DFT results

cubic Tl<sub>3</sub>AsTe<sub>3</sub> in P2<sub>1</sub>3, No. 198 by r²SCAN+rVV10 -> unit cell volume 934.1 Å³, number of atoms in the cell 28
rhombohedral yttrium palladium telluride (Y<sub>2</sub>PdTe) in R3m, No. 160 by DFT (PBEsol) -> volume of the conventional unit cell (hexagonal axes) 315.8 Å³, number of atoms in the cell 12
tetragonal Fe-Co-Al compound Fe<sub>4</sub>CoAl<sub>5</sub> in P4/mmm, No. 123 by r2SCAN meta-GGA -> unit-cell volume (10 atoms) 123.1 Å³
triclinic NpTlH<sub>2</sub>F<sub>8</sub> in P-1, No. 2 by r²SCAN+rVV10 -> unit-cell volume (12 atoms) 175.7 Å³
rhombohedral MnK<sub>2</sub>GeF<sub>6</sub> in R-3, No. 148 by DFT (PBEsol) -> unit cell volume (hexagonal axes, Z = 3) 461.5 Å³
Pd2Si in P-62m by PET-MAD-S 1.6 (machine-learned potential) -> unit cell volume (9 atoms) 127.2 Å³, volume per atom 14.14 Å³
GdNiB4 in Cmmm by r2SCAN meta-GGA -> conventional cell volume 234.7 Å³, number of atoms in the cell 24
LaVF7 in P-1 by r²SCAN+U+rVV10 -> unit cell volume (Z = 2) 209.7 Å³, volume per atom 11.65 Å³
monoclinic indium aluminum nitride (In<sub>3</sub>AlN<sub>4</sub>) in Pm, No. 6 by DFT (PBEsol) -> unit cell volume 112.7 Å³, number of formula units Z 1
YAu3B2 in P6/mmm by PET-OMat-S (machine-learned potential) -> cell volume 93.86 Å³, number of formula units Z 1
orthorhombic Ta-Pd-Pt compound Ta<sub>4</sub>Pd<sub>5</sub>Pt in Cmmm, No. 65 by HSE12 -> cell volume V 316.0 Å³, number of formula units Z 2
Ca2Zn2SiGe in P-6m2 by HSE12+SOC -> volume of the conventional unit cell 130.1 Å³, number of formula units Z 1
orthorhombic sodium silver fluoride (Na<sub>3</sub>Ag<sub>2</sub>F<sub>5</sub>) in Immm, No. 71 by DFT (PBE) -> volume of the unit cell 286.2 Å³, number of formula units Z 2
monoclinic manganese gold silicide (Mn<sub>2</sub>Au<sub>3</sub>Si) in P2<sub>1</sub>, No. 4 by r2SCAN meta-GGA -> unit-cell volume (Z = 8) 743.5 Å³, volume per atom 15.49 Å³
hexagonal zirconium lead sulfide (Zr<sub>5</sub>Pb<sub>3</sub>S) in P6<sub>3</sub>/mcm, No. 193 by r2SCAN meta-GGA -> unit cell volume 392.6 Å³, number of formula units Z 2, volume per atom 21.81 Å³
monoclinic Ti-Nb-In compound Ti<sub>3</sub>Nb<sub>2</sub>In<sub>2</sub> in C2/m, No. 12 by r2SCAN meta-GGA -> cell volume V (Z = 2) 259.3 Å³
orthorhombic lanthanum silicide (La<sub>5</sub>Si<sub>4</sub>) in Pnma, No. 62 by r2SCAN meta-GGA -> unit cell volume (36 atoms) 1020 Å³
hexagonal LiF (lithium fluoride) in P6<sub>3</sub>/mmc, No. 194 by r2SCAN meta-GGA -> unit cell volume 31.92 Å³, number of atoms in the cell 4
monoclinic AgNbO<sub>3</sub> (silver niobium oxide) in C2/m, No. 12 by r2SCAN meta-GGA -> volume of the unit cell (20 atoms) 265.2 Å³, volume per atom 13.26 Å³
trigonal lead cadmium sulfide (PbCdS<sub>2</sub>) in P3m1, No. 156 by rSCAN -> unit cell volume (Z = 1) 119.1 Å³
wurtzite AlN in P63mc by optB86b-vdW -> unit cell volume 42.20 Å³, number of atoms in the cell 4
HfPdZnAl in F-43m by r2SCAN meta-GGA -> volume of the conventional unit cell 257.6 Å³, number of formula units Z 4
monoclinic aluminum gallium telluride (AlGaTe<sub>2</sub>) in Cm, No. 8 by r²SCAN+D3(BJ) -> unit cell volume 740.8 Å³, number of atoms in the cell 24
trigonal Ba-Bi compound Ba<sub>3</sub>Bi<sub>2</sub> in P-3m1, No. 164 by HSE06 hybrid DFT -> unit cell volume 233.8 Å³, number of formula units Z 1
tetragonal lanthanum rhodium germanide (LaRhGe<sub>3</sub>) in I4mm, No. 107 by DFT (PBEsol) -> volume of the conventional unit cell 193.9 Å³, number of formula units Z 2
tetragonal calcium beryllium germanide (CaBe<sub>2</sub>Ge<sub>2</sub>) in P4/nmm, No. 129 by PET-OMAD-S (machine-learned potential) -> unit cell volume 155.0 Å³, number of atoms in the cell 10
A15 V3Ga in Pm-3n by DFT-LDA -> cell volume (Z = 2) 102.5 Å³
tetragonal Er-Au compound ErAu<sub>2</sub> in I4/mmm, No. 139 by r2SCAN meta-GGA -> cell volume V 121.3 Å³, number of formula units Z 2
orthorhombic Al<sub>2</sub>InNP<sub>2</sub> in Imm2, No. 44 by DFT (PBEsol) -> volume of the conventional unit cell 217.7 Å³, number of atoms in the cell 12, volume per atom 18.14 Å³
tetragonal zinc difluoride by DFT (PBE) -> volume of the conventional unit cell (Z = 2) 73.14 Å³
trigonal AlPGeS in P3m1, No. 156 by rVV10 -> unit cell volume (Z = 1) 90.10 Å³
tetragonal sodium beryllium arsenide (NaBe<sub>4</sub>As<sub>3</sub>) in P4/mmm, No. 123 by CHGNet 0.3.0 (machine-learned potential) -> conventional cell volume (Z = 1) 127.9 Å³